Calculated properties

[DFT-r2SCAN] WMn2B2 [P4/m]: conventional cell volume = 197.2 Å³, number of atoms in the cell = 20
[MACE-MPA-0 (machine-learned potential)] Sc2TiZn6 [P6/mmm]: unit cell volume = 149.4 Å³, number of formula units Z = 1, volume per atom = 16.60 Å³
[PET-OMat-S (machine-learned potential)] geikielite (MgTiO3): cell volume (hexagonal axes, Z = 6) = 316.4 Å³
[r2SCAN+rVV10] Ba4AcSbTe4 [I4/mmm]: conventional cell volume = 841.8 Å³, number of atoms in the cell = 20